DFT results

compound & space group & case & functional & result \\
\hline
YTh2 & P6/mmm, No. 191 & (11-20) facet & DFT (r2SCAN) & surface formation energy 1.16 J m⁻² \\
La2ScPd4Sn3 & P-4m2, No. 115 & - & DFT (r2SCAN) & formation energy per atom -0.89 eV per atom \\
BaSrGa4O8 & Imm2 & - & DFT (r2SCAN) & Raman shift of the strongest line 506 cm⁻¹; % of total integrated Raman intensity in the dominant peak 40; scattering efficiency of the strongest Raman line 76 ×10⁻⁹ per cm per sr; Raman efficiency (total) 190 ×10⁻⁹ per cm per sr; average high-frequency dielectric constant ε_∞ 3.26 \\
Ag3TeF7 & Cmc2_1, No. 36 & - & DFT (r2SCAN) & density-of-states mass of conduction electrons 2.4 mₑ; effective conduction band density of states (300 K) 9.3e+19 cm⁻³; energy of the next conduction band above the lowest one 0.70 eV; hole eff. mass 6.1 mₑ; m*_DOS,h 8.1 mₑ; N_V (300 K) 5.8e+20 cm⁻³ \\